| Crystal | Symmetry | Theory | Remark | Result |
|---|---|---|---|---|
| melt-quenched amorphous indium tin oxide (Sn/(In+Sn) = 0.3) | - | r2SCAN+rVV10 | a learned potential made the glass | density 6.72 g/cm³ |
| cubic Sc₂GeSe₄ | Fd-3m | r2SCAN+rVV10 | - | density 4.45 g/cm³; energy relative to the most stable decomposition products 87 meV per atom; atomization energy per atom 4.71 eV per atom |
| tetragonal TiZr₃O₈ | I-42m | r2SCAN meta-GGA | elastically unstable | density 5.61 g/cm³ |
| rhombohedral NbAg₃Se₃Te | R3m | HSE06 hybrid DFT | - | density 5.141 g/cm³; avg. NN distance rNN 2.547 Å; length of lattice vector a 9.088 Å; cell length c 10.58 Å; mean Ag-site bond distance (CN = 6) 2.836 Å |
| melt-quenched amorphous Ta₀.₄₄Ti₀.₃Si₀.₂₁La₀.₀₅O₂.₂ | - | r2SCAN+rVV10 | a learned potential made the glass | density 5.58 g/cm³ |
| triclinic Na₆Zn₄O₈ | P-1 | r2SCAN+rVV10 | - | density 3.76 g/cm³; energy relative to the most stable decomposition products 70 meV per atom; atomization energy per atom 3.47 eV per atom |
| tetragonal AlIrNiGe₂ | P4mm | r2SCAN meta-GGA | - | density 9.57 g/cm³; energy relative to the most stable decomposition products 214 meV per atom; atomization energy per atom 4.93 eV per atom; N(EF) 0.27 per eV per atom |
| Ca3Ni4Sn4 | I-43m | r2SCAN meta-GGA | - | density 5.99 g/cm³; energy relative to the most stable decomposition products 16 meV per atom; atomization energy per atom 3.90 eV per atom; N(EF) 0.61 per eV per atom |